Simulation summary

At the r²SCAN and r²SCAN+rVV10 level, chalcopyrite cadmium tin phosphide [I-42d] shows a total (electronic + ionic) dielectric constant of 13. Experiment gives CdSnP2 (I-42d) a static permittivity of 11.8 (chalcopyrite).
According to r2SCAN, BaAlSi5O2N7 [P1] has a total (electronic + ionic) dielectric constant of 12.
At the r²SCAN and r²SCAN+rVV10 level, BiN2F3 [P21/m] shows a total (electronic + ionic) dielectric constant of 9.
According to r2SCAN, F2 Hg1 Tl2 [I4/mmm] has a total (electronic + ionic) dielectric constant of 11.
At the PBEsol level, Cd1 S2 Se1 Te1 Zn3 [Pmm2] (remark: doubtful) shows a total (electronic + ionic) dielectric constant of 11.
According to r2SCAN, β-silicon nitride has a total (electronic + ionic) dielectric constant of 8. Measurements on it find a static permittivity of 7.9 (β, ceramic, 298 K).